DFT results

Formula  Symmetry  Theory  Result
InSn4Te5  R-3m  r2SCAN, harmonic  minimum optical phonon frequency at q = 0 (r2SCAN, imaginary given as negative) 34 cm⁻¹; r2SCAN wavenumber of the highest optical mode at Γ excluding the non-analytical term 130 cm⁻¹; minimum r2SCAN phonon frequency at cell-doubling zone-boundary points (negative if imaginary) -37 cm⁻¹; largest imaginary phonon frequency (r2SCAN, given as negative, 0 if none) -37 cm⁻¹; phonon cutoff frequency from r2SCAN 132 cm⁻¹
Zn2Be8PoTe9  Pm  r2SCAN+rVV10, harmonic  minimum optical phonon frequency at q = 0 (r2SCAN, imaginary given as negative) 33 cm⁻¹; r2SCAN wavenumber of the highest optical mode at Γ excluding the non-analytical term 516 cm⁻¹; minimum r2SCAN phonon frequency at cell-doubling zone-boundary points (negative if imaginary) 22 cm⁻¹; largest imaginary phonon frequency (r2SCAN, given as negative, 0 if none) 0 cm⁻¹; phonon cutoff frequency from r2SCAN 517 cm⁻¹; r²SCAN mean phonon frequency 244 cm⁻¹